Task: estimate the r2SCAN result for In$_8$La (space group I4/mmm).
Answer: nearest-neighbour In–In distance 3.14 Å and minimum La–In interatomic distance 3.43 Å